DFT results

[DFT-r2SCAN] GaTa4C2S (P-6m2): field gradient Vzz (Ga) = -13.5 ×10²¹ V/m², field gradient's asymmetry (Ga) = 0.00, quadrupole coupling size (Ga) = 55.8 MHz, highest NQR line (Ga) = 27.9 MHz, field gradient Vzz (C) = 0.29 ×10²¹ V/m², field gradient's asymmetry (C) = 0.00
[r²SCAN+rVV10] YbSbI6 (C2): volume = 41 Å³ per atom
[DFT-r2SCAN] FeIr7 (Fm-3m): sizes of spin moments (with spin-orbit coupling, Fe) = 3.34 μB
[r²SCAN+rVV10] Pb2FeNaO6 (R3): net magnetic moment = 0.3 μB per atom
[MS2] HfSeTe (P3m1), pressure: 1.5 GPa: density of states within about 0.2 eV of the Fermi level = 0.175 states/eV per atom, mean Fermi velocity = 3.546 10⁵ m/s
[DFT-r2SCAN] La3Fe2Ga9 (Immm): states at the Fermi level per eV per atom of its element (La 5d) = 0.62, states at the Fermi level per eV per atom of its element (La 4f) = 0.077, states at the Fermi level per eV per atom of its element (Fe 3d) = 0.68, states at the Fermi level per eV per atom of its element (Ga 4s) = 0.034, states at the Fermi level per eV per atom of its element (Ga 4p) = 0.20
[r²SCANh] Mn2MgSr2P2O2 (I4/mmm): band gap by r2SCANh = 1.69 eV, excess of the least direct gap over the band gap by r2SCANh = 0.02 eV
[r²SCAN+rVV10+SOC] Li3Hg2In3Te8 (P-4) (remark: doubtful: it includes the strain energy of another functional's geometry): formation energy = -0.6 eV per atom
[DFT-r2SCAN] chromium monogermanide, (10-10) surface slab, approximately 12 Å thick, with Pb on the outermost Ge sites (remark: doubtful): net magnetic moment = 0.6 μB per atom
[MACE-MPA-0 (machine-learned potential)] ZnWV (P3m1): lowest optical phonon at the zone centre (negative if imaginary) = 96.73 cm⁻¹
[r²SCAN shifted to the HSE06 gap] CsRh(SeO4)2 (P-3): refractive index at 589 nm (across c) = 1.90, refractive index at 589 nm (along c) = 1.86
[HSE06 with spin–orbit coupling] AuYGe (P63mc), conduction electrons: Seebeck coefficient at 300 K (doping 1e+18 per cm³) = -31 μV/K, Seebeck coefficient at 300 K (doping 1e+19 per cm³) = -32 μV/K, Seebeck coefficient at 300 K (doping 1e+20 per cm³) = -44 μV/K, Seebeck coefficient at 300 K (doping 1e+21 per cm³) = -54 μV/K